Simulation summary

Task: estimate the r2SCAN result for Cu2La3Sn4 in C2/m, No. 12.
Answer: absorption cross section per unit volume of a small sphere in water from 400 to 700 nm 14 μm²/μm³ and absorption cross section per unit volume of a small sphere in water from 700 to 1350 nm 4.9 μm²/μm³

Q: What does r2SCAN give for YAg2Ga2 in P4/nmm?
A: The absorption cross section per unit volume of a small sphere in water from 400 to 700 nm is 23 μm²/μm³ and the absorption cross section per unit volume of a small sphere in water from 700 to 1350 nm is 4.6 μm²/μm³.

Q: What does r2SCAN+rVV10 give for CuLa2Se in Cmcm, No. 63?
A: The absorption cross section per unit volume of a small sphere in water from 400 to 700 nm is 30 μm²/μm³ and the absorption cross section per unit volume of a small sphere in water from 700 to 1350 nm is 8.9 μm²/μm³.

Task: estimate the r2SCAN result for Ta3Zn in P4/mmm, No. 123.
Answer: absorption cross section per unit volume of a small sphere in water from 400 to 700 nm 13 μm²/μm³ and absorption cross section per unit volume of a small sphere in water from 700 to 1350 nm 4.0 μm²/μm³